trigonal BaIO6Y in P312, no. 149 was studied in hybrid DFT (HSE06), where its calculated smallest direct gap equals 4.022 eV.
The (100) surface plane of monoclinic Sr2RuTaO6 (strontium ruthenium tantalum oxide) in P21/c, no. 14 was studied in DFT (r2SCAN), where its surface energy equals 1.39 J/m².
monoclinic MnSnSe3 (manganese tin selenide) in P21/m, no. 11 was studied in r2SCAN+rVV10, where its bulk modulus equals 37 GPa.
Within SevenNet-0 (machine-learned potential), CoPtNi2Si4 in Amm2 (Amm2 order with 60% unlike pairs) (remark: doubtful: it relaxed to a cell whose proportions differ from the given one's by over 8%) is found to have a highest zone-centre vibration of the computed cell of 385.5 cm⁻¹.
monoclinic GeSi2Sn in Cc, no. 9 (uniaxially strained by -1% along [001]) was studied in DFT (r2SCAN), where its volume equals 23.8 Å³ per atom.
Within DFT (PBEsol), B19 PtV in Pmma, no. 51 (uniaxially strained by +2.4% along [100]) is found to have a mean Fermi velocity of 3.092 10⁵ m/s, an energy relative to the unstrained cell of 9.404 meV/atom and a uniaxial stress, positive in tension of 8.868 GPa.
hexagonal At3CsTi in P63/mmc, no. 194 was studied in r2SCAN+rVV10 shifted to the HSE06 gap, where its calculated onset above band gap equals 0.26 eV, its onset of direct absorption at 10 per μm equals 3.92 eV, its direct absorption at 589 nm equals 0.00 per μm and its efficiency of an ideal solar cell 0.5 μm thick by direct absorption equals 8.1 %.
cubic Sn-Bi compound Sn4Bi3(310) surface in I-43d, no. 220 was studied in r2SCAN+rVV10, where its surface energy equals 0.44 J/m².
F at the S position in rhombohedral Cu4Zr7S16 (copper zirconium sulfide) in R3m, no. 160 (Wyckoff position 9b at (0.17, 0.83, 0.26)) was studied in hybrid DFT (HSE06), where its transition level above valence band (+1/0) equals 1.09 eV and its transition level below conduction band (+1/0) equals 0.00 eV.
orthorhombic lithium orthothiostannate was studied in r2SCAN shifted to the HSE06 gap, where its refractive index at 589 nm (along a) equals 2.13, its refractive index at 589 nm (along b) equals 2.17 and its refractive index at 589 nm (along c) equals 2.23.
Within DFT (r2SCAN), L10 MnPd(110) surface in P4/mmm, no. 123 is found to have a surface energy of 1.76 J/m².
Holes in TlInS2-III in P63/mmc was studied in HSE06 with spin–orbit coupling, where its Seebeck coefficient at 300 K (doping 1e+18 per cm³) equals 476 μV/K, its Seebeck coefficient at 300 K (doping 1e+19 per cm³) equals 279 μV/K and its Seebeck coefficient at 300 K (doping 1e+20 per cm³) equals 100 μV/K.
Within hybrid DFT (HSE06), Sr2ErRuO6 in P21/c (remark: 4f levels left out) is found to have a calculated band gap of 2.35 eV.
Within DFT (r2SCAN), Ba3Sc2O5Se in P4/mmm (at 300 K) is found to have a frequency below which heat is carried in 100 nm grains (50%) of 101 cm-1 and a frequency below which heat is carried in 100 nm grains (90%) of 344 cm-1.
Li at the Zn position in nowackiite (As4Cu6S12Zn3) was studied in hybrid DFT (HSE06), where its transition level above valence band (0/-1) equals 0.07 eV and its transition level below conduction band (0/-1) equals 1.57 eV.
Within hybrid DFT (HSE06), tetragonal Ag6GeO8Se in I41/amd, no. 141 is found to have a calculated band gap of 0.72 eV.
Within DFT (r2SCAN), trigonal Li-Mn-Sn compound Li3Mn3Sn2 in P-3m1, no. 164 is found to have a volume of 17.4 Å³ per atom.
tetragonal Zr-Ta-Tc compound ZrTa2Tc3 in P4/mmm, no. 123 was studied in DFT (r2SCAN), where its reflectance (450 nm) equals 58 %, its reflectance (550 nm) equals 59 %, its reflectance (633 nm) equals 54 % and its reflectance (650 nm) equals 53 %.
trigonal CeCsO8Se2 in P-3, no. 147 was studied in r2SCAN shifted to the HSE06 gap, where its onset of direct absorption at 1 per μm equals 6.22 eV, its calculated onset above band gap equals 2.26 eV, its onset of direct absorption at 10 per μm equals 8.45 eV, its direct absorption at 589 nm equals 0.00 per μm and its efficiency of an ideal solar cell 0.5 μm thick by direct absorption equals 0.0 %.
trigonal Gd2I2Sb in P-3m1, no. 164 was studied in r2SCAN+rVV10, where its field gradient Vzz (Gd) equals -0.43 ×10²¹ V/m², its field gradient's asymmetry (Gd) equals 0.00, its quadrupole coupling size (Gd) equals 13.2 MHz, its highest NQR line (Gd) equals 6.59 MHz, its field gradient Vzz (Sb) equals 1.06 ×10²¹ V/m² and its field gradient's asymmetry (Sb) equals 0.00.
tetragonal CaCu2GaS4 (calcium copper gallium sulfide) in I-42m, no. 121 was studied in DFT (r2SCAN), where its plasma frequency equals 1.67 eV, its rms Fermi velocity equals 2.54 ×10⁵ m/s, its resistivity times mean free path equals 46.7 ×10⁻¹⁶ Ω m², its lowest plasma frequency equals 0.63 eV, its highest plasma frequency equals 2.00 eV and its resistivity times mean free path along best axis equals 33.0 ×10⁻¹⁶ Ω m².
Within hybrid DFT (HSE06), tetragonal Ce2CuLiO2Se2 in P-4m2, no. 115 is found to have a calculated band gap of 2.99 eV.
The (110) surface of Ca4Mg5Sc in P4/mmm (8.0 Å film) was studied in DFT (r2SCAN), where its work function equals 3.17 eV.
N at the S position in rhombohedral indium monosulfide in R3m, no. 160 (site at 0 0 0.29, multiplicity 3, Wyckoff letter a) was studied in r2SCAN+rVV10 with HSE06 band edges, where its transition level above valence band (0/-1) equals 0.70 eV and its transition level below conduction band (0/-1) equals 0.96 eV.